Simulation summary

With r²SCAN, we obtain for Zn4MnS5 (space group P3m1) a volume of 20.0 Å³/atom.
With GGA-PBEsol, we obtain for CrCdSi4O10 (space group P4/ncc) a shear modulus (Hill average) of 28.07 GPa, a Young's modulus (Hill average) of 77.92 GPa, an elastic constant C11 of 216.4 GPa, an elastic constant C12 of 105.8 GPa, an elastic constant C13 of 74.40 GPa and an elastic constant C33 of 140.2 GPa.
Calculations on BaMnWO6 (space group P312) with PBEsol+U+SOC (remark: doubtful) yield a mean electron effective mass of 2.88 m_e.
Calculations on IrBa2O5 (space group Pnma) with r²SCAN yield a calculated least direct gap of 0.90 eV and a calculated band gap with spin-orbit coupling of 0.63 eV.
Calculations on BeCd3Se4 (space group P-43m) with HSE06 yield a calculated least direct gap of 2.12 eV, a calculated band gap with spin-orbit coupling of 1.98 eV and a calculated least direct gap with spin-orbit coupling of 1.98 eV.
Calculations on Nb5Mo4 (space group I4/mmm) with r²SCAN yield a field gradient Vzz (Mo) of -1.25 ×10²¹ V/m², a field gradient's asymmetry (Mo) of 0.91, a quadrupole coupling size (Mo) of 0.667 MHz and a highest NQR line (Mo) of 0.179 MHz.
With r2SCAN+rVV10, we obtain for BiScSe3 (space group R3m) a field gradient Vzz (Sc) of 1.11 ×10²¹ V/m², a field gradient's asymmetry (Sc) of 0.00, a quadrupole coupling size (Sc) of 5.91 MHz, a highest NQR line (Sc) of 1.27 MHz, a field gradient Vzz (Bi) of 0.178 ×10²¹ V/m² and a field gradient's asymmetry (Bi) of 0.00.
With GGA-PBEsol, we obtain for NaCrTe2 (space group P-3m1) (remark: without LO-TO splitting) a highest zone-center phonon frequency of 229 cm-1.
With r2SCAN with spin–orbit coupling, we obtain for holes in WN2 (space group Fd-3m) (remark: The undoped crystal's own electrons and holes change the coefficient by 10 μV/K or more up to 10¹⁸ per cm³ at 900 K, and the second set's often at heavier doping and lower temperature too. Those values hang on the gap, and on giving electrons and holes the same relaxation time. r2SCAN usually makes a gap too narrow. HSE06 gives these bands a gap of 1.36 eV) a highest power factor over relaxation time (300 K) of 39 ×10¹⁰ W/(m K² s), a highest power factor over relaxation time (600 K) of 64 ×10¹⁰ W/(m K² s) and a highest power factor over relaxation time (900 K) of 80 ×10¹⁰ W/(m K² s).
Calculations on kotulskite (PdTe) (uniaxially strained by +2.4% along [1-100]) with GGA-PBEsol yield a lowest optical phonon at the zone centre (negative if imaginary) of 64.75 cm⁻¹.
Calculations on Ru2Rb4OCl10 (space group I4/mmm) with r2SCAN+rVV10 yield a field gradient Vzz (Ru) of 8.47 ×10²¹ V/m², a field gradient's asymmetry (Ru) of 0.00, a quadrupole coupling size (Ru) of 94.2 MHz, a highest NQR line (Ru) of 28.3 MHz, a field gradient Vzz (O) of -1.21 ×10²¹ V/m² and a field gradient's asymmetry (O) of 0.00.
With MACE-MPA-0 (machine-learned potential), we obtain for BiTiO3 (space group R-3c) (remark: without LO-TO splitting) a highest zone-center phonon frequency of 522 cm-1.
Calculations on Hg2NaO2I (space group P6222) with r²SCAN yield a hole mass (in the ab plane) of 0.89 m_e and a hole mass (along c) of 29 m_e.
Calculations on NiMgCa2Sr (space group P4/mmm) with r²SCAN yield a magnetisation of 0.040 T and a spin polarisation at Fermi level of -4 %.
Calculations on Rb2NaYbF6 (space group R-3) with HSE06 yield a calculated least direct gap of 6.80 eV.
With r²SCAN, we obtain for Mo6VNb (space group P4/mmm) an elastic constant (C11) of 385 GPa, an elastic constant (C12) of 218 GPa, an elastic constant (C13) of 152 GPa, an elastic constant (C33) of 454 GPa, an elastic constant (C44) of 86.2 GPa and an elastic constant (C66) of 153 GPa.
Calculations on CsEuVS4 (space group P21/m) with r2SCAN+rVV10 yield a mean Bader charge (Cs) of 0.83 e, a mean Bader charge (Eu) of 1.60 e, a mean Bader charge (V) of 1.58 e and a mean Bader charge (S) of -1.00 e.
Calculations on Bi3B7O12 (space group P-1) with r2SCAN shifted to the HSE06 gap with spin–orbit coupling yield a calculated onset above band gap of 0.03 eV, an onset of direct absorption at 10 per μm of 1.62 eV and an efficiency of an ideal solar cell 0.5 μm thick by direct absorption of 22.8 %.
Calculations on Tl2K3RbI6 (space group C2) with GGA-PBEsol (remark: doubtful) yield a mean electron effective mass of 0.40 m_e.
With r2SCAN+rVV10, we obtain for orthorhombic SiAs2 a shear modulus of 18 GPa and a Young's modulus of 43 GPa.
With r2SCAN+rVV10, we obtain for CuI2Cl (space group P21/m) a formation energy of -0.30 eV/atom.
With GGA-PBEsol, we obtain for In2CuAgNi2 (space group P3m1) a formation energy of 0.00 eV/atom.
With r²SCAN, we obtain for CsK3H4O4 (space group P1) a mean electronic relative permittivity of 2.475 and a long-wavelength refractive index (mean over directions) of 1.573.
With r²SCAN, we obtain for Mn21V2C6 (space group P1) an electrons per atom (filled shells, V 3d) of 3.9, a band centre from the Fermi level (filled shells, V 3d) of -1.98 eV, an electrons per atom (filled shells, Mn 3d) of 5.7, a band centre from the Fermi level (filled shells, Mn 3d) of -2.76 eV, an electrons per atom (filled shells, C 2p) of 3.6 and a band centre from the Fermi level (filled shells, C 2p) of -5.17 eV.